crystal & symmetry & functional & result \\
\hline
Fe₃Sr₃N₅ & P1̄, #2 & r²SCAN & NN Fe–N separation 1.87 Å; NN Sr–N separation 2.49 Å \\
barium sulfate & I4₁/amd, #141 & r²SCAN & NN S–O separation 1.48 Å; NN Ba–O separation 2.80 Å \\
PuY₃Rb₃Se₈ & R3̄m, #166 & r2SCAN+rVV10 & NN Pu–Se separation 2.84 Å; NN Y–Se separation 2.86 Å; NN Rb–Se separation 3.41 Å \\
Sn₃Pt₄NiBa₂ & P4̄m2, #115 & r²SCAN & NN Ni–Pt separation 2.66 Å; NN Pt–Sn separation 2.66 Å; NN Ba–Ni separation 3.50 Å \\
C₄H₄Br₂CuN₈O₆ & P2₁/c, #14 & r2SCAN+rVV10 & NN C–H separation 1.08 Å; N–N nearest-neighbor distance 1.24 Å; NN C–N separation 1.30 Å; NN O–Br separation 1.64 Å; NN Cu–N separation 1.95 Å \\
CuPd₁₄Si & Amm2, #38 & r²SCAN & NN Pd–Si separation 2.46 Å; NN Pd–Cu separation 2.52 Å; Pd–Pd nearest-neighbor distance 2.67 Å \\
Sn₂ZnCuBa₂ & P6̄m2, #187 & r²SCAN & NN Cu–Sn separation 2.66 Å; NN Zn–Sn separation 2.66 Å; NN Ba–Cu separation 3.62 Å \\
Ag₃Y₃La₂ & Immm, #71 & r²SCAN & NN Y–Ag separation 3.04 Å; NN La–Ag separation 3.26 Å \\